Cs3Rb2NaCl6 in C2/m was studied in HSE06, where its calculated band-gap energy equals 6.16 eV.

Ba$_2$BeH$_6$ in P-3m1 was studied in HSE06, where its calculated band-gap energy equals 3.01 eV.

CuFe$_2$Ge in F-43m was studied in r²SCAN, where its calculated band-gap energy equals 0.00 eV.

Within optPBE-vdW, Au$_2$ScSi in Cmcm is found to have a calculated band-gap energy of 0.00 eV.